Formula	Functional	Work of separation [J/m²]	Shortest distance across [Å]	Interface dipole [eV]
tetragonal bismuth oxyiodide (001)/cubic barium oxide (100) junction	r2SCAN+rVV10	0.310	3.92	0.584